DFT results

crystal & space group & functional & calculated electronic band gap [eV] \\
\hline
orthorhombic intermetallic Hf3Ti2In3 & Immm & r²SCAN & 0.00 \\